Ti3Mn3GeSi2 [P-62m], double counting: fixed, bands: r2scan, kelvin: 600 / r2SCAN+DMFT at 600 K with a fixed double counting / magnetic ions' share of the states at the poorer edge of the gap by DMFT, taken as 0 if there is no gap or a wide band sets it 0.00 %
YMn2Co4Ge6 [Cmmm], double counting: fixed, bands: r2scan, kelvin: 600 / r2SCAN+DMFT at 600 K with a fixed double counting / magnetic ions' share of the states at the poorer edge of the gap by DMFT, taken as 0 if there is no gap or a wide band sets it 0.00 % / mean lasting moment of the Mn atoms by DMFT 2.35 μB
V3GeN [Cmcm] / PBEsol+DMFT at 600 K with a fixed double counting / magnetic ions' share of the states at the poorer edge of the gap by DMFT, taken as 0 if there is no gap or a wide band sets it 0.00 %
TiV2Pd9 [P-3m1], double counting: fixed, bands: pbesol, kelvin: 600 / PBEsol+DMFT at 600 K with a fixed double counting / magnetic ions' share of the states at the poorer edge of the gap by DMFT, taken as 0 if there is no gap or a wide band sets it 0.00 %
Ca2TaCrC2N2 [P63/mmc], double counting: fixed, bands: r2scan, kelvin: 600 / r2SCAN+DMFT at 600 K with a fixed double counting / magnetic ions' share of the states at the poorer edge of the gap by DMFT, taken as 0 if there is no gap or a wide band sets it 0.00 %
Sr3Ru2O7 [I4/mmm], double counting: following, bands: r2scan, kelvin: 600 / r2SCAN+DMFT at 600 K / magnetic ions' share of the states at the poorer edge of the gap by DMFT, taken as 0 if there is no gap or a wide band sets it 0.00 %
Ti2Co [Fd-3m], j: 0.0, double counting: fixed, bands: pbesol, kelvin: 600 / PBEsol+DMFT at 600 K with J = 0 eV and a fixed double counting / magnetic ions' share of the states at the poorer edge of the gap by DMFT, taken as 0 if there is no gap or a wide band sets it 0.00 %
Sc2TiCoPd8 [P4/mmm], double counting: fixed, bands: r2scan, kelvin: 600 / r2SCAN+DMFT at 600 K with a fixed double counting / magnetic ions' share of the states at the poorer edge of the gap by DMFT, taken as 0 if there is no gap or a wide band sets it 0.00 %
YCo2Cu3 [P6/mmm], double counting: fixed, bands: pbesol, kelvin: 600 / PBEsol+DMFT at 600 K with a fixed double counting / magnetic ions' share of the states at the poorer edge of the gap by DMFT, taken as 0 if there is no gap or a wide band sets it 0.00 %
Mo3CrRh11Pt [Amm2], double counting: fixed, bands: r2scan, kelvin: 600 / r2SCAN+DMFT at 600 K with a fixed double counting / magnetic ions' share of the states at the poorer edge of the gap by DMFT, taken as 0 if there is no gap or a wide band sets it 0.00 %
Mg2HfVN4 [I-4m2], double counting: fixed, bands: pbesol, kelvin: 600 / PBEsol+DMFT at 600 K with a fixed double counting / magnetic ions' share of the states at the poorer edge of the gap by DMFT, taken as 0 if there is no gap or a wide band sets it 0.00 %
FeCoNi2B2 [Fmm2], double counting: fixed, bands: r2scan, kelvin: 600 / r2SCAN+DMFT at 600 K with a fixed double counting / magnetic ions' share of the states at the poorer edge of the gap by DMFT, taken as 0 if there is no gap or a wide band sets it 0.00 %
Fe4NiRh [P4/mmm], double counting: fixed, bands: r2scan, kelvin: 600 / r2SCAN+DMFT at 600 K with a fixed double counting / magnetic ions' share of the states at the poorer edge of the gap by DMFT, taken as 0 if there is no gap or a wide band sets it 0.00 % / mean lasting moment of the Fe atoms by DMFT 2.23 μB
NbMn2 [P63/mmc], double counting: fixed, bands: r2scan, kelvin: 600 / r2SCAN+DMFT at 600 K with a fixed double counting / magnetic ions' share of the states at the poorer edge of the gap by DMFT, taken as 0 if there is no gap or a wide band sets it 0.00 %
Co2CrGe [Fm-3m], double counting: fixed, bands: pbesol, kelvin: 600 / PBEsol+DMFT at 600 K with a fixed double counting / magnetic ions' share of the states at the poorer edge of the gap by DMFT, taken as 0 if there is no gap or a wide band sets it 0.00 %
GaVO2 [R-3m] / r2SCAN+DMFT at 600 K / magnetic ions' share of the states at the poorer edge of the gap by DMFT, taken as 0 if there is no gap or a wide band sets it 0.00 %
MnNi7 [Fm-3m] / PBEsol+DMFT at 600 K with a fixed double counting / magnetic ions' share of the states at the poorer edge of the gap by DMFT, taken as 0 if there is no gap or a wide band sets it 0.00 %
Ti2Cr3Ge4 [Pnma], double counting: fixed, bands: pbesol, kelvin: 600 / PBEsol+DMFT at 600 K with a fixed double counting / magnetic ions' share of the states at the poorer edge of the gap by DMFT, taken as 0 if there is no gap or a wide band sets it 0.00 %
MoCo [Cmme], double counting: fixed, bands: r2scan, kelvin: 600 / r2SCAN+DMFT at 600 K with a fixed double counting / magnetic ions' share of the states at the poorer edge of the gap by DMFT, taken as 0 if there is no gap or a wide band sets it 0.00 %
K2NiF4-type Sr2MnO4 / r2SCAN+DMFT at 600 K / magnetic ions' share of the states at the poorer edge of the gap by DMFT, taken as 0 if there is no gap or a wide band sets it 73 %
tetragonal tungsten bronze Ba3Nb5O15 / r2SCAN+DMFT at 600 K / magnetic ions' share of the states at the poorer edge of the gap by DMFT, taken as 0 if there is no gap or a wide band sets it 0.00 %
Nb6Mo5Ir [Immm] / PBEsol+DMFT at 600 K with a fixed double counting / magnetic ions' share of the states at the poorer edge of the gap by DMFT, taken as 0 if there is no gap or a wide band sets it 0.00 %